{"formula": "TlMnVF6", "sg": "C2", "xc": "r2SCAN + spin-orbit coupling", "spin magnetisation [T]": 0.53}
{"formula": "CoFe2", "sg": "P-3m1, No. 164", "xc": "r2SCAN + spin-orbit coupling", "spin magnetisation [T]": 2.47, "expt.": "CoFe2 (phase not stated): saturation magnetisation = 2.43 T (298 K, saturation induction, approximate composition)"}
{"formula": "Cr4InCuTe8", "sg": "F-43m, No. 216", "xc": "r2SCAN + spin-orbit coupling", "spin magnetisation [T]": 0.37}
{"formula": "Ni6RhZn", "sg": "P4/mmm", "xc": "r2SCAN + spin-orbit coupling", "spin magnetisation [T]": 0.62}